Sr3Nb2O8 in R-3m by r2SCAN meta-GGA -> total magnetic moment 0.00 μB per formula unit
Au2Mn in Cmmm, #65 by DFT (PBE) -> total magnetic moment 4.22 μB per formula unit
AlRbSi in P6_3/mmc, #194 by r2SCAN+rVV10 -> total magnetic moment 0.00 μB per formula unit
Ni2Pt4VTa in C222, #21 by DFT (PBEsol) -> total magnetic moment 0.40 μB per formula unit
TaCrO4 in I4_1md, #109 by r2SCAN+rVV10 (remark: other calculations of this phase find no net moment) -> total magnetic moment 3.0 μB per formula unit
Ta3HfSi2 in Fmm2, #42 by r2SCAN meta-GGA -> total magnetic moment 0.00 μB per formula unit
BiRhMn in F-43m, #216 by HSE06 hybrid DFT (remark: other calculations of this phase find no net moment) -> total magnetic moment 4.23 μB per formula unit
Ti3ZrAs4 in P3m1, #156 by r2SCAN meta-GGA -> total magnetic moment 0.00 μB per formula unit